First-principles data

r2SCAN+rVV10 with HSE06 band edges gives Si on the Sb site (Si(Sb)) in CuSbS3 in No. 148 (remark: further charges may be stable) a transition level ε(−1/+1) measured from the VBM of 0.15 eV and a transition level ε(−1/+1) measured down from the CBM of 0.72 eV.
r2SCAN+rVV10 with HSE06 band edges predicts that a film of cubic Au (110) on trigonal PtS2 (0001), fit 2 (remark: this method failed a lab check: a barrier's change between two metals on one substrate) has an n-type Schottky barrier height of 0.398 eV and a p-type Schottky barrier height of 0.802 eV.
r2SCAN+rVV10 with HSE06 band edges predicts that cubic Si (100) with a cubic Ca4Al6O13 (100) overlayer has a valence band offset ΔEv (positive if lower in Si) of -3.86 eV and a conduction band offset ΔEc (positive if lower in Si) of 0.617 eV.
Experiment gives unstrained GeO2 (rutile, P42/mnm) a band gap of 4.68 eV. HSE06 predicts that α-PbO2-type GeO2 in Pbcn (+4.5% shear strain between [010] and [100]) has a calculated smallest valence-to-conduction band gap at the same k-point of 3.997 eV.
r2SCAN + spin-orbit coupling predicts that HfPdSi in No. 62 (remark: The undoped crystal's own electrons and holes change the coefficient by 10 μV/K or more up to 10²⁰ per cm³ at 300 K, up to 10²¹ at 600 K and up to 10²¹ at 900 K, and the second set's often at heavier doping and lower temperature too. Those values, of which some even have their sign reversed, hang on the overlap, and on giving electrons and holes the same relaxation time. HSE06 gives these bands no gap) has a thermoelectric power of the undoped crystal at 300 K of -1 μV/K, a thermoelectric power of the undoped crystal at 600 K of -4 μV/K and a thermoelectric power of the undoped crystal at 900 K of -13 μV/K.
r²SCAN gives LaPdPtGa2 in No. 129 a N(EF) with SOC of 0.58 per eV per atom.
r2SCAN+rVV10 predicts that La7GaBi2N2 in No. 139 has an avg. Bader vol. (La) of 24.8 Å^3, an avg. Bader vol. (Ga) of 35.4 Å^3, an avg. Bader vol. (Bi) of 49.8 Å^3 and an avg. Bader vol. (N) of 14.3 Å^3.
r²SCAN gives VCoP in No. 11 a N(EF) of 0.12 per eV per atom.
GW (G0W0 from PBE) gives Ga5AlP2As4 in No. 25 a calculated smallest valence-to-conduction band gap at the same k-point of 1.924 eV.
r2SCAN+rVV10 gives non-crystalline indium aluminum silicon tin oxide (Al/(In+Al+Si+Sn) = 0.23, Si/(In+Al+Si+Sn) = 0.2, Sn/(In+Al+Si+Sn) = 0.19) (remark: a learned potential made the glass; this method failed its lab check; its conductivities tend to be low) a kAF (T = 100 K) of 0.384 W/m·K, a kAF (T = 150 K) of 0.519 W/m·K, a kAF (T = 200 K) of 0.615 W/m·K, a kAF (T = 250 K) of 0.682 W/m·K, a kAF (T = 400 K) of 0.792 W/m·K and a kAF (T = 500 K) of 0.826 W/m·K.
r²SCAN predicts that NiCu2Au2 in No. 12 has a bulk modulus B of 169 GPa.
HSE06 gives V2OF5 in No. 1 a calculated bandgap of 2.75 eV.